{"formula": "hexagonal Zr5Sn3S", "sg": "P6_3/mcm, No. 193", "xc": "r2SCAN", "K_0 [GPa]": 121}
{"formula": "tetragonal CdZnGe2P4", "sg": "I-4, No. 82", "case": "temperature: 300, carriers: holes, doping: 19", "xc": "r2SCAN", "calculated fundamental gap including spin–orbit effects [eV]": 1.35}
{"formula": "orthorhombic Mn2HfTeO8", "sg": "Cmmm, No. 65", "xc": "PBEsol", "K_0 [GPa]": 206}
{"formula": "rhombohedral K2Sn(OH)6", "sg": "R-3, No. 148", "case": "holes", "xc": "HSE06 + SOC", "remark": "The holes are so heavy that they may hop rather than move in bands, which the calculation assumes", "maximum S²σ/τ at room temperature [×10¹⁰ W/(m K² s)]": 17, "maximum S²σ/τ at 600 K [×10¹⁰ W/(m K² s)]": 20, "maximum S²σ/τ at 900 K [×10¹⁰ W/(m K² s)]": 20}